We ran DFT (r2SCAN) on MnGe in P6/mmm (no spin) and found that its mean density of states in a window of roughly ±0.4 eV centred on E_F is 1.415 states/eV per atom and its energy relative to the FM-initialized state is 680.1 meV per Mn atom.
We ran hybrid DFT (HSE06) on AuIn2 in Fm-3m and found that its mean density of states in a window of roughly ±0.4 eV centred on E_F is 0.292 states/eV per atom.
We ran HISS on Ag2Au2SnSb in P4mm and found that its mean density of states in a window of roughly ±0.4 eV centred on E_F is 0.246 states/eV per atom.
When the V_Nb[0] defect in ZrTiNbN3 in I4mm (simulation box of 30 atoms) is calculated with DFT-LDA, the mean density of states in a window of roughly ±0.4 eV centred on E_F is 0.326 states/eV per atom.